Calculated properties

ZrSe2S [P2_1/m], electron carriers; r2SCAN+SOC (remark: The undoped crystal's own electrons and holes change the coefficient by 10 μV/K or more up to 10¹⁹ per cm³ at 900 K, and the second set's often at heavier doping and lower temperature too. Those values hang on the gap, and on giving electrons and holes the same relaxation time. r2SCAN usually makes a gap too narrow. HSE06 gives these bands a gap of 1.25 eV); maximum power factor per unit relaxation time (PF/τ) for Seebeck magnitudes ≥ 100 μV/K at 600 K 71 ×10¹⁰ W/(m K² s)
CaIn2O4 [Fd-3m], electron carriers; r2SCAN+SOC; maximum S²σ/τ at room temperature 2.3 ×10¹⁰ W/(m K² s); maximum S²σ/τ at 600 K 6.5 ×10¹⁰ W/(m K² s); maximum S²σ/τ at 900 K 12 ×10¹⁰ W/(m K² s)